When CuPtO₃ [Cmmm] is calculated with HSE, the sizes of the largest moments within atomic spheres (Cu) is 0.77 μB.
When Ba4U3O10 [C2] is calculated with HSE, the sizes of the largest moments within atomic spheres (U) is 1.64 μB.
When CuSe₆Cl₂ [P-1] is calculated with HSE, the sizes of the largest moments within atomic spheres (Cu) is 0.52 μB.
When KIn₂TiCl₆ [P-1] is calculated with HSE, the sizes of the largest moments within atomic spheres (Ti) is 0.82 μB.
When AgAu2F12 [P-1] is calculated with HSE, the sizes of the largest moments within atomic spheres (Ag) is 0.65 μB.
We ran HSE on NiInGaF₆ [P312] and found that its sizes of the largest moments within atomic spheres (Ni) is 1.76 μB.
We ran HSE on RbK2CeF8 [I-4m2] and found that its sizes of the largest moments within atomic spheres (F) is 0.14 μB.
When CsSeF₆ [R-3m] is calculated with HSE, the sizes of the largest moments within atomic spheres (Se) is 0.16 μB and the sizes of the largest moments within atomic spheres (F) is 0.13 μB.